the yttrium manganese tin oxide Y2MnSnO6 (#146) was studied in r2SCAN+U and HSE06, where its highest electromechanical coupling k² in the thickness-shear mode equals 3.1 %, its largest effective e_31 of a substrate-clamped film equals 0.36 C/m2 and its largest energy harvesting figure of merit e_31,f²/ε equals 1.0 GPa.
Within r2SCAN, MgBe2Se3 (Cc) is found to have a highest electromechanical coupling k² in the thickness-shear mode of 0.1 %, a largest effective e_31 of a substrate-clamped film of 0.08 C/m2 and a largest energy harvesting figure of merit e_31,f²/ε of 0.1 GPa.
Within r2SCAN+rVV10 and r2SCAN, SeS2 (selenium disulphide) (#1) is found to have a highest electromechanical coupling k² in the thickness-shear mode of 1.7 %, a largest effective e_31 of a substrate-clamped film of 0.08 C/m2 and a largest energy harvesting figure of merit e_31,f²/ε of 0.2 GPa.
Within r2SCAN+U and HSE06, the calcium iron titanium oxide Ca3Fe2TiO8 (#4) is found to have a highest electromechanical coupling k² in the thickness-shear mode of 0.5 %, a largest effective e_31 of a substrate-clamped film of 0.65 C/m2 and a largest energy harvesting figure of merit e_31,f²/ε of 1.6 GPa.
the cesium chromium fluoride CsCrF4 (#189) was studied in r2SCAN+U and HSE06, where its highest electromechanical coupling k² in the thickness-shear mode equals 0.0 %, its largest effective e_31 of a substrate-clamped film equals 0.00 C/m2 and its largest energy harvesting figure of merit e_31,f²/ε equals 0 GPa.
Within r2SCAN+rVV10 and r2SCAN, In2Se3 (diindium triselenide) (#9) is found to have a highest electromechanical coupling k² in the thickness-shear mode of 2.8 %, a largest effective e_31 of a substrate-clamped film of 0.25 C/m2 and a largest energy harvesting figure of merit e_31,f²/ε of 0.64 GPa.
Within r2SCAN, Ag3(SO4)F (#215) is found to have a highest electromechanical coupling k² in the thickness-shear mode of 27.1 %, a largest effective e_31 of a substrate-clamped film of 0.76 C/m2 and a largest energy harvesting figure of merit e_31,f²/ε of 7.1 GPa.
Within r2SCAN+rVV10 and r2SCAN, defect chalcopyrite cadmium aluminum selenide is found to have a highest electromechanical coupling k² in the thickness-shear mode of 2.1 %, a largest effective e_31 of a substrate-clamped film of 0.22 C/m2 and a largest energy harvesting figure of merit e_31,f²/ε of 0.65 GPa.